DFT results

| Compound | Space group | Method | Result |
|---|---|---|---|
| Sc2CrRu5B2 | P4/mbm | r²SCAN | Cr NQCC (absolute value) 2.93 MHz; Cr NQR frequency ν_NQR (highest line) 1.47 MHz; electric field gradient Vzz at B 0.04 ×10²¹ V/m²; electric field gradient asymmetry η at the boron nucleus 0.59; B NQCC (absolute value) 0.040 MHz; B NQR frequency ν_NQR (highest line) 0.021 MHz |
| ZrMn2Ni9 intermetallic | P4/mmm, #123 | r²SCAN | Mn NQCC (absolute value) 2.18 MHz; Mn NQR frequency ν_NQR (highest line) 0.653 MHz |